HSE06+SOC predicts that mobile holes (h⁺) in GeO8Si3 (P3221, trigonal) (remark: The holes are so heavy that they may hop rather than move in bands, which the calculation assumes) has a Seebeck coefficient at 900 K and a carrier concentration of 1e+18 cm⁻³ of 883 μV/K, a Seebeck coefficient at 900 K and a carrier concentration of 1e+19 cm⁻³ of 685 μV/K, a Seebeck coefficient at 900 K and a carrier concentration of 1e+20 cm⁻³ of 486 μV/K and a Seebeck coefficient at 900 K and a carrier concentration of 1e+21 cm⁻³ of 288 μV/K.
DFT (r2SCAN) gives BaH9Re (Cmcm, orthorhombic) an E(VB) − E(VB−1) of 0.06 eV.